DFT results

With HSE06, we obtain for Cs3As2Br6Cl3 [P-3m1, no. 164] a calculated band gap of 2.7 eV.

With r2SCAN+rVV10, we obtain for ordered FeS0.25Te0.75 [P4mm, no. 99] a calculated band gap of 0.0 eV.

Calculations on V4C3 [R-3m, no. 166] with BLYP yield a calculated band gap of 0.0 eV.

With HSE06+D3, we obtain for Cd2Re2O7 [Fd-3m] a calculated band gap of 0.0 eV. In experiments on it, the band gap is 0 eV (pyrochlore, a metal, no gap).

With HSE06, we obtain for Na2RuBr6 [R-3] (remark: doubtful) a calculated band gap of 1.5 eV.

Calculations on Cs2TiGe3O9 [P63/m] with HSE06 yield a calculated band gap of 4.9 eV.

With HSE06, we obtain for tetragonal Rb2KInF6 a calculated band gap of 7.6 eV.

With HSE06, we obtain for KAgYBr5 [C2/c, no. 15] a calculated band gap of 4.4 eV.

Calculations on C13H11ClF2N2O3 [P-1] with r2SCAN+rVV10 yield a calculated band gap of 2.9 eV.

With HSE06, we obtain for caesium lanthanum sulfate [P-3, no. 147] a calculated band gap of 7.3 eV.

With HSE06, we obtain for FrEuMnSe3 [Cmcm, no. 63] a calculated band gap of 0.1 eV.

Calculations on ScLuAl2O6 [P-3m1] with r2SCAN yield a calculated band gap of 4.6 eV.

Calculations on ordered SrZr0.5Ti0.5N2 [P4mm, no. 99] (using the Ba2ZrTiN4 cell parameters) with HSE03 yield a calculated band gap of 1.8 eV.

Calculations on the (10-10) surface of LaIr [P63/mmc, no. 194] (film thickness 3.8 Å) with HSE06 yield a calculated band gap of 0.0 eV.

With r2SCAN, we obtain for YSi2N3 [P6322] a calculated band gap of 0.8 eV.

Calculations on Cu2MnSnTe2S2 [C2, no. 5] with HSE06 yield a calculated band gap of 1.0 eV.